Calculated properties

CaSeO3 (calcium selenite) (space group Pnma)
functional: r2SCAN
DOS effective mass m_d* of the conduction band: 4.1 m0
conduction band effective density of states N_c at 300 K: 2.1e+20 cm⁻³
energy offset of the second conduction band from the first: 0.00 eV
m_h*: 1.9 m0
valence-band density-of-states effective mass: 2.2 m0
hole effective density of states (Nv) at 300 K: 8.2e+19 cm⁻³

ZnIn2SnO6(11-20) (space group R3), O termination above O, O and ZnIn2Sn, from the bulk band edges
functional: HSE06
surface electron affinity χ: 5.59 eV

LuCu2O4(211) (space group I4_1/a), O termination above LuO2, from the bulk band edges
functional: HSE06
surface ionization potential: 6.60 eV

PbAl2S4 (space group Cccm), p-type carriers
functional: r2SCAN+SOC
thermoelectric power at 300 K and a carrier density of 1e+18 cm⁻³: 629 uV/K
thermoelectric power at 300 K and a carrier density of 1e+19 cm⁻³: 432 uV/K
thermoelectric power at 300 K and a carrier density of 1e+20 cm⁻³: 240 uV/K
thermoelectric power at 300 K and a carrier density of 1e+21 cm⁻³: 84 uV/K